First-principles data

DFT-LDA run on TiTaWAl (space group F-43m) finished: formation energy per atom = -0.17 eV atom⁻¹
r²SCAN+SOC run on Pb4SSe2Te (space group #160) finished: formation energy per atom = -0.37 eV atom⁻¹
r2SCAN meta-GGA run on PdPt2Bi (space group Imma) finished: formation energy per atom = -0.07 eV atom⁻¹
r2SCAN meta-GGA run on VSnKO5 (space group #15) finished: formation energy per atom = -2.26 eV atom⁻¹
PET-OMat (a learned potential that was trained on PBE), at its own relaxed structure and not DFT's run on magnesite (MgCO3) (space group R-3c) finished: formation energy per atom = -2.03 eV atom⁻¹; vs measured: formation enthalpy = -1112.9 kJ/mol (298 K)
r2SCAN meta-GGA run on Zr2MnIr3Si4 (space group P-4m2) finished: formation energy per atom = -0.90 eV atom⁻¹
SevenNet-l3i5 (machine-learned potential) run on In5Hf3 (space group #47) finished: formation energy per atom = -0.12 eV atom⁻¹
r²SCAN+rVV10 run on spinel Rh2MgO4 finished: formation energy per atom = -1.54 eV atom⁻¹
r²SCAN+rVV10 run on GaSiO3 (space group #162) finished: formation energy per atom = -2.50 eV atom⁻¹
rVV10 run on Cd4As2I3 (space group #205) finished: formation energy per atom = -0.35 eV atom⁻¹
SevenNet-l3i5 (machine-learned potential) run on YCaSe2 (space group #166) finished: formation energy per atom = -1.87 eV atom⁻¹
r2SCAN meta-GGA run on In7N3Sb4 (space group R3) finished: formation energy per atom = 0.02 eV atom⁻¹
rev-vdW-DF2 run on In2Ta4MoSe10 (space group P-3m1) finished: formation energy per atom = -0.66 eV atom⁻¹
DFT (PBEsol) run on Gd2Au2In (space group P4/mbm) finished: formation energy per atom = -0.83 eV atom⁻¹
r2SCAN meta-GGA run on Al2Sr3O5Te (space group #123) finished: formation energy per atom = -2.95 eV atom⁻¹
r2SCAN meta-GGA run on Nb3Mo2C (space group P21/m) finished: formation energy per atom = -0.31 eV atom⁻¹
r2SCAN meta-GGA run on Zn4PdRh3 (space group #139) finished: formation energy per atom = -0.50 eV atom⁻¹
r2SCAN meta-GGA run on CaSi6N8 (space group #44) finished: formation energy per atom = -1.26 eV atom⁻¹
PET-OMat-S (machine-learned potential) run on Mg3Cd2HgSe6 (space group P3m1) finished: formation energy per atom = -0.86 eV atom⁻¹
r2SCAN meta-GGA run on (LuxGd1−x)2O3 (x = 0.25) (space group #206), random solid solution finished: formation energy per atom = -3.75 eV atom⁻¹
r2SCAN meta-GGA run on V2Pd3Pt (space group Pmm2) finished: formation energy per atom = -0.40 eV atom⁻¹
r²SCAN+U run on SnCrRbO4 (space group #6) finished: formation energy per atom = -2.07 eV atom⁻¹
LAK run on FeSeSN3Cl2 (space group P-1) (remark: doubtful: it includes the strain energy of another functional's geometry) finished: formation energy per atom = 0.06 eV atom⁻¹
MACE-MPA-0 (machine-learned potential) run on GaTlAg2O4 (space group #164) finished: formation energy per atom = -0.91 eV atom⁻¹
DFT-LDA run on gamma-MgH2 (space group Pbcn), started as Pca21 finished: formation energy per atom = -0.30 eV atom⁻¹; vs measured: MgH2 (rutile, P42/mnm): formation enthalpy = -75.3 kJ/mol
r²SCAN+D4 run on Zn2Hg2CdSe5 (space group #160) finished: formation energy per atom = -0.55 eV atom⁻¹
r2SCAN meta-GGA run on Sc4Mg3Co (space group P4/mmm) finished: formation energy per atom = -0.12 eV atom⁻¹
SevenNet-0 (machine-learned potential) run on CdZn4S4Se (space group I-4m2) finished: formation energy per atom = -0.75 eV atom⁻¹
r2SCAN meta-GGA run on Pt4Sr2LiGe3 (space group #115) finished: formation energy per atom = -0.87 eV atom⁻¹
r2SCAN meta-GGA run on Cu6LaP2 (space group #123) finished: formation energy per atom = -0.44 eV atom⁻¹
r²SCAN+rVV10 run on GeSi2As3 (space group P63/mcm) finished: formation energy per atom = -0.08 eV atom⁻¹
r2SCAN meta-GGA run on VCa2O4F (space group #15) finished: formation energy per atom = -3.33 eV atom⁻¹